First-principles data

Task: estimate the G0W0+BSE result for LiYS2 (I-42d).
Answer: binding energy of the lowest direct exciton 0.595 eV, energy of the lowest bright exciton 4.336 eV and refractive index at 589 nm with excitons 2.114

Task: estimate the HSE06+BSE result for monoclinic Lu₂NbVO₈ (C2, No. 5) (under 4.5 GPa pressure) (remark: doubtful).
Answer: binding energy of the lowest direct exciton 0.737 eV

As measured, CaAl2Si2O8 (anorthite, P-1) has a refractive index of 1.585 (average index).
Task: estimate the HSE06+BSE result for CaAl2Si2O8 (P-3).
Answer: binding energy of the lowest direct exciton 0.969 eV, energy of the lowest bright exciton 5.894 eV and refractive index at 589 nm with excitons 1.675

Q: What does HSE06+BSE give for monoclinic CdAu₂F₈ (C2/m, No. 12)?
A: The binding energy of the lowest direct exciton is 3.417 eV.

Q: What does HSE06+BSE give for monoclinic CF₂OS (P2₁/c, No. 14) (biaxially strained by -2.25% in the (010) plane)?
A: The binding energy of the lowest direct exciton is 3.489 eV.

Task: estimate the HSE06+BSE result for tetragonal Li₄OBr₂ (I4/mmm, No. 139).
Answer: binding energy of the lowest direct exciton 0.510 eV, energy of the lowest bright exciton 5.739 eV and refractive index at 589 nm with excitons 1.998

Q: What does HSE06+BSE give for C2I4 (P21/c) (at 2 GPa)?
A: The binding energy of the lowest direct exciton is 0.566 eV and the refractive index at 589 nm with excitons is 2.635.

Q: What does HSE06+BSE give for rhombohedral Na₂TiTeO₆ (R3, No. 146)?
A: The binding energy of the lowest direct exciton is 1.060 eV, the energy of the lowest bright exciton is 3.554 eV and the refractive index at 589 nm with excitons is 2.042.

Q: What does HSE06+BSE give for triclinic C₄H₅BrN₂O (P-1, No. 2) (biaxially strained by -2% in the (001) plane)?
A: The binding energy of the lowest direct exciton is 1.620 eV, the energy of the lowest bright exciton is 3.847 eV and the refractive index at 589 nm with excitons is 1.830.

Task: estimate the HSE06+BSE result for monoclinic ordered Hf₀.₅Zr₀.₅Br₄ (P2, No. 3).
Answer: binding energy of the lowest direct exciton 1.753 eV and energy of the lowest bright exciton 3.122 eV

Q: What does HSE06+BSE give for tetragonal ordered Zr₀.₅Ti₀.₅GeO₄ (I-4, No. 82)?
A: The binding energy of the lowest direct exciton is 0.626 eV, the energy of the lowest bright exciton is 3.744 eV and the refractive index at 589 nm with excitons is 2.354.

Task: estimate the HSE06+BSE result for wolframite InTaO₄ (P2/c, No. 13) (+0.5% uniaxial strain parallel to [010]).
Answer: binding energy of the lowest direct exciton 0.536 eV, energy of the lowest bright exciton 5.033 eV and refractive index at 589 nm with excitons 2.232

Task: estimate the HSE06+BSE result for rhombohedral NaBrF₂ (R-3m, No. 166) (biaxially strained by -3.6% in the (0001) plane).
Answer: binding energy of the lowest direct exciton 2.406 eV

Task: estimate the G0W0+BSE result for MgCN2 (R-3m) (+1% uniaxial strain along [0001], other dimensions held).
Answer: binding energy of the lowest direct exciton 1.529 eV and refractive index at 589 nm with excitons 1.813

Task: estimate the HSE06+BSE result for trigonal KMgAsCl₆ (P312, No. 149).
Answer: binding energy of the lowest direct exciton 1.099 eV, energy of the lowest bright exciton 3.418 eV and refractive index at 589 nm with excitons 2.085

Q: What does HSE06+BSE give for CsTl2BiF6 (R3)?
A: The binding energy of the lowest direct exciton is 1.298 eV, the energy of the lowest bright exciton is 4.417 eV and the refractive index at 589 nm with excitons is 1.885.